{"compound": "Sr3Fe3NbSi2O14", "space_group": "P321", "system": "neutral Nb vacancy, Nb-rich", "method": "r²SCAN+U", "total magnetic moment change ΔM [μ_B]": 1}
{"compound": "Cu2ZrTe2S", "space_group": "C2/m", "system": "at a temperature of 300 K", "method": "r2SCAN", "median heat-carrier speed in the least thermally conductive direction [km s⁻¹]": 1.3, "κ-weighted median phonon lifetime for transport along the least conductive direction [ps]": 42}
{"compound": "AuInSe4", "space_group": "C2/m", "method": "PBEsol", "remark": "without LO-TO splitting", "top zone-centre optical mode [1/cm]": 225}
{"compound": "NaTl2IrCl6", "space_group": "Fm-3m", "method": "r²SCAN+rVV10", "electron effective mass [m₀]": 0.70}
{"compound": "C4H4FN3O", "space_group": "P21/c", "method": "r²SCAN+rVV10", "mean Bader effective charge QB of C [e]": 1.06, "mean Bader effective charge QB of H [e]": 0.42, "mean Bader effective charge QB of O [e]": -1.28, "mean Bader effective charge QB of N [e]": -1.33, "mean Bader effective charge QB of F [e]": -0.69}
{"compound": "BaSbF7", "space_group": "P-1", "system": "at a temperature of 300 K", "method": "r2SCAN", "percentage ratio of third-order to harmonic forces under classical thermal sampling": 18, "four-phonon share of heat-carrying phonon scattering in per cent": 24, "off-diagonal contribution to lattice thermal conductivity in percent": 34}
{"compound": "alpha-quartz silica", "space_group": "P3_221", "system": "Zr_Si-N_O associate", "method": "r2SCAN", "E_bind (positive means attraction) for N_O⁺¹ + Zr_Si⁰ -> (N_O–Zr_Si)⁺¹ [eV]": -0.07, "E_bind (positive means attraction) for N_O⁰ + Zr_Si⁰ -> (N_O–Zr_Si)⁰ [eV]": -0.33, "E_bind (positive means attraction) for N_O⁻¹ + Zr_Si⁰ -> (N_O–Zr_Si)⁻¹ [eV]": -0.15}
{"compound": "Ba2Ru2Ge2N", "space_group": "C2/m", "method": "r2SCAN", "Drude plasma energy ħΩ_p [eV]": 3.10, "root-mean-square Fermi velocity [×10⁵ m/s]": 4.72, "electrical resistivity times electron MFP [×10⁻¹⁶ Ω m²]": 25.7, "smallest principal plasma frequency [eV]": 1.84, "Drude plasma energy (maximum over directions) [eV]": 4.15, "ρλ along the most favorable axis [×10⁻¹⁶ Ω m²]": 14.6}
{"compound": "MnAlPa2O8", "space_group": "C2/m", "method": "r2SCAN", "DOS effective mass md* of the conduction band [m₀]": 5.4, "conduction band effective density of states Nc at room temperature [cm⁻³]": 3.1e+20, "spacing of the two lowest conduction bands in the spin channel of the CBM [eV]": 0.75, "effective mass of holes [m₀]": 1.4, "m*_DOS,h [m₀]": 2.5, "NV (300 K) [cm⁻³]": 1e+20}
{"compound": "InGa4P3As2", "space_group": "I-4m2", "method": "PBEsol", "bulk elastic modulus [GPa]": 75}
{"compound": "Fe2Pd3Ni7", "space_group": "Cmmm", "method": "OFR2", "electronic DOS in a window of about ±0.4 eV centered on the Fermi energy [states/eV per atom]": 0.989, "spin polarization near the Fermi level [%]": -65.06, "largest on-site spin moment [μ_B]": 3.065}
{"compound": "KOsONCl5", "space_group": "P21/m", "method": "r²SCAN+rVV10", "mean Bader effective charge QB of K [e]": 0.88, "mean Bader effective charge QB of Os [e]": 1.74, "mean Bader effective charge QB of O [e]": -0.32, "mean Bader effective charge QB of N [e]": 0.19, "mean Bader effective charge QB of Cl [e]": -0.50}